Calculated properties

According to r2SCAN+rVV10 and HSE06, Na6MnTe4 (space group P6_3mc) has an electronic permittivity of 4.50, an ionic permittivity of 4.26, a refractive index of 2.12, a birefringence of 0.043, a reflectance below the gap of 0.129 and an electronic polarisability of 42.4 Å³ per formula unit. According to r2SCAN+rVV10, Sr4PbSe5 (space group I4/m) has a volume of 30.2 Å³ per atom. At the DFT (LDA) level, H2HgNCl (space group Pmma) (+0.5% [010] uniaxial strain) shows a volume of 13.8 Å³ per atom. According to r2SCAN+rVV10, Ba2SeCl2 (space group P-3m1) has a volume of 33.7 Å³ per atom. At the DFT-r2SCAN level, SrTiPt2Zn (space group I-4m2) shows a resistivity times mean free path along worst axis of 25.5 ×10⁻¹⁶ Ω m². At the DFT-r2SCAN level, YNiAs (space group P-6m2) shows a unscreened plasma energy of free electrons of 3.94 eV, a least unscreened plasma energy over polarisations of 3.77 eV, a lowest plasmon of 15.62 eV, a plasmonic quality −ε1/ε2 at 633 nm of 0.19, a sunlight absorbed by an opaque piece of 54 % and a daylight through a 10 nm film of 46 %. At the GFN1-xTB (tight binding) level, TaSi3C4 (space group R3m) shows a volume of 11.9 Å³ per atom. According to r2SCAN+rVV10, K2InGaSn4 (space group P2_1) has a lattice thermal conductivity in its best direction at 300 K by the Boltzmann equation in r2SCAN of 1.46 W/(m K).